Calculated properties

Formula  Space group  System  Theory  Magnetic moment [μB/atom]  measured
V2TeSe6  P-31m  -  HSE12  0.4  -
NiPt  P2/m  +2% uniaxial strain along [001]  vdW-DF2  0.4  unstrained NiPt (disordered, Fm-3m): saturation moment per atom 0.25 μB (disordered, vibrating sample magnetometer)